Simulation summary

r2SCAN run on Ba2CuPuO6 (space group I4/m) finished: energy above hull = 5 meV/atom, cohesive energy = 5.41 eV/atom, density = 7.76 g/cm³, formation energy with spin-orbit coupling = -2.638 eV/atom
r2SCAN+rVV10 run on CaGeBr (space group R-3m) finished: distance to the next valence band = 0.94 eV